Calculated properties

## rhombohedral CuNi8Zr3 (R3m, rhombohedral)
DFT (r2SCAN) results
real relative permittivity (n² − k²) at 633 nm: -7.2
optical dielectric constant (imaginary part, 633 nm): 25

## orthorhombic Ti6SiN4 (Cmcm, orthorhombic)
hybrid DFT (HSE06) results
calculated energy gap: 0.00 eV

## InGaBr4 (P2/c)
r²SCAN+rVV10 shifted to the HSE06 gap results
n(589 nm) nearly ⊥ ab: 2.03
refractive index for 589 nm light polarised parallel to the b-axis: 2.07
n (λ = 589 nm, E at 5° to a): 2.07

## hexagonal Ga2ZnGeO6 (P-6m2, hexagonal)
rev-vdW-DF2 results
DOS within ~0.2 eV of EF: 0.076 states/eV per atom

## trigonal AlSiP (P3m1, trigonal), H_i center, in the growth environment that most promotes this defect
r²SCAN with HSE06 band edges results
defect formation energy with EF halfway between the VBM and CBM: 1.28 eV

## hexagonal GaCd2Mg6 (P-62m, hexagonal)
DFT (r2SCAN) results
interband part of Im ε(ω) at a photon energy of 0.5 eV: 97
interband part of Im ε(ω) at a photon energy of 0.75 eV: 72
interband part of Im ε(ω) at a photon energy of 1 eV: 54
interband part of Im ε(ω) at a photon energy of 1.25 eV: 67
interband part of Im ε(ω) at a photon energy of 1.5 eV: 54
interband part of Im ε(ω) at a photon energy of 2 eV: 25

## monoclinic CuYCaS3 (P21/m, monoclinic)
DFT (r2SCAN) results
ΔEf: -1.89 eV per atom

## tetragonal Pt5HfMg4 (P4/mmm, tetragonal)
DFT (r2SCAN) results
spectral width of the indefinite-permittivity range: 0.00 eV
absorptive part ε2 of the interband dielectric function averaged from 800 to 2500 nm: 40